Calculated properties

At the r2SCAN meta-GGA level, CaY2Si2S8 (space group Cc) (at 300 K) shows a κph of 0.61 W/m-K, a κL (isotopically pure) of 0.61 W/m-K, a lattice thermal conductivity of a polycrystal with 100 nm grains of 0.57 W/m-K, a thermal diffusivity due to phonons of 0.38 mm²/s, a ρc_v of 1.61 MJ/(m³ K) and a specific-heat-weighted anharmonic phonon linewidth in percent of frequency of 5.3.

According to DFT (PBEsol), MoAs2 (space group #12) (ε_[001] = +1.5%, uniaxial) has a min. optical phonon freq. at Γ (imag. as negative) of 135.3 cm⁻¹.

At the HSE06 hybrid DFT level, SnSi7 (space group #8) ((001) biaxial strain, ε∥ = +1.6%, ε⊥ = 0) shows a mean distance to the closest neighbouring atom of 2.398 angstrom, a d_min(Sn–first shell) of 2.545 angstrom and a maximum first-shell Sn–neighbour separation r_max of 2.608 angstrom.

According to r2SCAN meta-GGA, PtSc2Se (space group #63) (remark: metallic, and in good metals electrons carry most of the heat) has a K/G of 2.50, a longitudinal sound velocity of 4.49 km/s, a transverse speed of sound of 2.30 km/s, a Debye-averaged speed of sound of 2.57 km/s, a Debye characteristic temperature of 283 K and an amorphous limit of the lattice thermal conductivity of 0.69 W/m-K.

At the DFT (PBEsol) level, the (221) surface of Pd2NiCa (space group #123) shows an E_vac − EF of 3.5 eV.

At the r2SCAN+SOC level, VCo (space group #221) shows a total magnetic moment per atom of 1.0 Bohr magnetons per atom.

According to r2SCAN+U, Yb2CoIrO6 (space group C2/m) has a magnetic moment at the Yb site of 0.74 μB, a magnetic moment at the Co site of -2.48 μB and a magnetic moment at the Ir site of 0.59 μB.

According to Eliashberg theory (on r2SCAN's linear response, with PBEsol's spin-orbit correction), Hf3Li2N4 (space group #166) (spin-orbit: if heavy) has a Tc (isotropic Migdal–Eliashberg) of 15.1 K, an anisotropic Eliashberg Tc (r2SCAN, with any spin-orbit correction) of 16.5 K, an electron-phonon coupling parameter λel-ph of 1.12, a logarithmic moment ω_log of the Eliashberg spectral function at the r2SCAN level, after any spin-orbit correction of 19.2 meV, a γ (r2SCAN, with SOC correction if any) of 10.13 mJ/(mol K²) and a clean-limit λL (r2SCAN, SOC-corrected where applicable) of 65 nm.

According to r2SCAN+rVV10, double perovskite GdLiCs2Cl6 has a density-of-states mass of conduction electrons of 29 m_e, an effective DOS Nc (T = 300 K) of 3.8e+21 per cm³, an energy difference from the first conduction band to the next with the same spin of 0.06 eV, a spin splitting between the conduction band edges of 0.96 eV, an effective mass of a hole (m*h) of 2.2 m_e and a density of states effective mass of holes of 8.0 m_e.

According to r2SCAN meta-GGA, Mn3Gd4O12 (space group #2) has a D_calc of 7.54 g/cc and a cohesive energy (E_coh) of 6.08 eV/atom.

At the r2SCAN meta-GGA level, Fe2BiYO6 (space group #146) shows a Curie transition temperature of 662 K, a TMF of 906 K, a θCW of -856 K and a width of the magnon spectrum of 103 meV.

According to r2SCAN meta-GGA, Rh2CuZn (space group Cm) has a σ_abs/V for a small spherical nanoparticle in water at λ = 400–700 nm of 13 μm²/μm³ and a σ_abs/V for a small spherical nanoparticle in water at λ = 700–1350 nm of 4.2 μm²/μm³.